{"compound": "beta-NaFeO₂", "method": "HSE06+D3", "remark": "in its own antiferromagnetic order", "magnetic moment [μB per formula unit]": 0.00}
{"compound": "monoclinic AgTaSb₂S₆", "space_group": "Cc, #9", "method": "r²SCAN+rVV10", "magnetic moment [μB per formula unit]": 0.00}
{"compound": "orthorhombic CsAuTe₂", "space_group": "Cmcm, #63", "method": "hybrid DFT (HSE06)", "magnetic moment [μB per formula unit]": 0.00}
{"compound": "cubic CaCdC", "space_group": "F4̄3m, #216", "method": "DFT (r2SCAN)", "magnetic moment [μB per formula unit]": 0.00}
{"compound": "A15 Nb₃Ge", "method": "r²SCANh", "magnetic moment [μB per formula unit]": 0.71}
{"compound": "monoclinic La₂MgPtO₆", "space_group": "P2₁/c, #14", "method": "DFT (r2SCAN)", "magnetic moment [μB per formula unit]": 0.00}
{"compound": "tetragonal Cs₂CdGeTe₄", "space_group": "I4̄2m, #121", "method": "r²SCAN+rVV10", "magnetic moment [μB per formula unit]": 0.00}
{"compound": "LaMnTiGe2", "space_group": "I-4m2", "method": "DFT-PBEsol", "remark": "other calculations of this phase find no net moment", "magnetic moment [μB per formula unit]": 1.54}
{"compound": "tetragonal Mn₂CoNi", "space_group": "P4/mmm, #123", "method": "DFT-PBE", "magnetic moment [μB per formula unit]": 8.86}
{"compound": "cubic Y(BH₄)₃", "space_group": "P4̄3m, #215", "method": "r²SCAN+rVV10", "magnetic moment [μB per formula unit]": 0.00}
{"compound": "orthorhombic In₂AlP₃", "space_group": "Cmc2₁, #36", "method": "DFT (r2SCAN)", "magnetic moment [μB per formula unit]": 0.00}
{"compound": "rhombohedral Na₄LiBi", "space_group": "R3m, #160", "method": "r²SCAN+rVV10", "magnetic moment [μB per formula unit]": 0.00}
{"compound": "Mg2GeO4", "space_group": "Fd-3m", "method": "DFT (r2SCAN)", "magnetic moment [μB per formula unit]": 0.00}
{"compound": "orthorhombic UAu₂", "space_group": "Cmmm, #65", "method": "WC", "magnetic moment [μB per formula unit]": 0.00}
{"compound": "cubic ThO", "space_group": "Fm3̄m, #225", "method": "r²SCAN+rVV10", "magnetic moment [μB per formula unit]": 0.00}
{"compound": "Ba2Ni2Ir", "space_group": "R-3m", "method": "r²SCAN+rVV10", "magnetic moment [μB per formula unit]": 0.00}
{"compound": "CrB-type ZrPd", "method": "DFT (r2SCAN)", "magnetic moment [μB per formula unit]": 0.00}
{"compound": "monoclinic AgCrOF₃", "space_group": "P2₁, #4", "method": "PBE+U", "remark": "another spin order may be lower", "magnetic moment [μB per formula unit]": 2.00}
{"compound": "trigonal MnSbTe", "space_group": "P3m1, #156", "method": "hybrid DFT (HSE06)", "remark": "other calculations of this phase find no net moment", "magnetic moment [μB per formula unit]": 3.01}
{"compound": "monoclinic CrPS₃Te", "space_group": "C2/m, #12", "method": "DFT (LDA)", "remark": "other calculations of this phase find no net moment", "magnetic moment [μB per formula unit]": 3.0}
{"compound": "VSn2PtSe8", "space_group": "P3m1", "method": "hybrid DFT (HSE06)", "remark": "another spin order may be lower", "magnetic moment [μB per formula unit]": 1.05}
{"compound": "rhombohedral MgMn₄S₈", "space_group": "R3̄m, #166", "method": "DFT (r2SCAN)", "remark": "the magnetic order is undecided", "magnetic moment [μB per formula unit]": 4.33}
{"compound": "orthorhombic KFe₃F₁₀", "space_group": "Pma2, #28", "method": "PBE+U", "magnetic moment [μB per formula unit]": 0.00}
{"compound": "orthorhombic Co₂Si", "method": "DFT (r2SCAN)", "magnetic moment [μB per formula unit]": 1.5}